Simulation summary

| Formula | Symmetry | Case | Theory | Remark | Result |
|---|---|---|---|---|---|
| LaNiCu2Al4 | R-3m | - | DFT (r2SCAN) | - | calculated energy gap 0.00 eV |
| Ba3NF3 | P21/m | nitrogen antisite on the fluorine site (NF), 2e site (0.01, 0.25, 0.11) | r²SCAN with HSE06 band edges | further charges may be stable | (-/2-) double acceptor level below the conduction band 1.28 eV |